DFT results

crystal; symmetry; system; theory; remark; result
orthorhombic Ti2IrAl5; C222, orthorhombic; -; PBEsol+DMFT; -; γ 10.624 mJ/(mol K²)
InGa4P2As3; I-4m2; -; r2SCAN; -; "frequency of the lowest Γ-point optical mode (negative values denote imaginary frequencies) 60.58 cm⁻¹; average linear CTE at room temperature 5.297 10⁻⁶/K; Grüneisen coefficient at a temperature of 300 K 0.712; C_p(300 K) 228.6 J/(mol K); entropy at 298.15 K 314.2 J/(mol K)"
orthorhombic Sc2TiIn; Cmcm, orthorhombic; -; r2SCAN; -; "E above hull 24 meV per atom; energy of cohesion 4.12 eV atom⁻¹; total density of states (TDOS) at E_F 0.55 per eV per atom; γ_band 5.20 mJ/(mol K²); density ρ 4.81 g/cc"
lithiophilite (LMP) (LiMnPO4); -; -; r2SCAN+U; -; "vib. entropy (50 K) 5.6 J/(mol K); vib. entropy (100 K) 26.6 J/(mol K); vib. entropy (200 K) 77.0 J/(mol K); vib. entropy (298 K) 119.7 J/(mol K); vib. entropy (600 K) 217.0 J/(mol K); vib. entropy (1000 K) 299.6 J/(mol K)"
cubic ZrRhZnIn; F-43m, cubic; -; r2SCAN; -; "E above hull 61 meV per atom; energy of cohesion 4.30 eV atom⁻¹; total density of states (TDOS) at E_F 0.38 per eV per atom; γ_band 3.56 mJ/(mol K²); density ρ 9.02 g/cc"
YCo2B2C; I4/mmm; -; PBEsol+DMFT; -; γ 14.166 mJ/(mol K²)
amorphous Hf57La43 oxynitride with 39% N; -; -; r2SCAN+rVV10; a learned potential made the glass; "vibrational contribution to the entropy at room temperature 2.85 k_B per atom; E_ZPE 59.0 meV per atom"
Tl2IrBr2Cl4; C2/m; -; r2SCAN+rVV10; -; "E above hull 4 meV per atom; energy of cohesion 3.16 eV atom⁻¹; total density of states (TDOS) at E_F 0.60 per eV per atom; γ_band 12.78 mJ/(mol K²); density ρ 6.38 g/cc; heat of formation with spin-orbit effects included -0.865 eV atom⁻¹"
rhombohedral KAl(CO3)2; R-3, rhombohedral; -; r2SCAN; -; "vib. entropy (50 K) 8 J/(mol K); vib. entropy (100 K) 34 J/(mol K); vib. entropy (200 K) 95 J/(mol K); vib. entropy (298 K) 147 J/(mol K); vib. entropy (600 K) 271 J/(mol K); vib. entropy (1000 K) 382 J/(mol K)"
hexagonal Sc3NiGa3Ge2; P-62m, hexagonal; -; PBEsol+DMFT; -; γ 11.547 mJ/(mol K²)
orthorhombic Ni3Pt7Cu2; Fmmm, orthorhombic; -; r2SCAN; -; "E above hull 26 meV per atom; energy of cohesion 5.25 eV atom⁻¹; total density of states (TDOS) at E_F 0.74 per eV per atom; γ_band 21.0 mJ/(mol K²); density ρ 16.88 g/cc; heat of formation with spin-orbit effects included -0.111 eV atom⁻¹"
V6Cr3Mn; P21/m; -; r2SCAN; -; "E above hull 23 meV per atom; energy of cohesion 4.19 eV atom⁻¹; total density of states (TDOS) at E_F 0.74 per eV per atom; γ_band 17.5 mJ/(mol K²); density ρ 6.75 g/cc"
Sr2Ag4SnGe3; P-4m2; -; r2SCAN; -; "E above hull 72 meV per atom; energy of cohesion 3.29 eV atom⁻¹; total density of states (TDOS) at E_F 0.39 per eV per atom; γ_band 9.1 mJ/(mol K²); density ρ 6.92 g/cc; heat of formation with spin-orbit effects included -0.296 eV atom⁻¹"
orthorhombic PdCu5Au6; Cmmm, orthorhombic; -; r2SCAN; -; "E above hull 8 meV per atom; energy of cohesion 3.75 eV atom⁻¹; total density of states (TDOS) at E_F 0.29 per eV per atom; γ_band 8.2 mJ/(mol K²); density ρ 14.98 g/cc; heat of formation with spin-orbit effects included -0.086 eV atom⁻¹"
triclinic C12H12Br4CuN2; P-1, triclinic; at 8 gigapascals; PBEsol+DMFT; -; γ 9.39 mJ/(mol K²)
CoPdB2; P21/c; +2% uniaxial strain along [010]; PBEsol+DMFT; -; γ 7.704 mJ/(mol K²)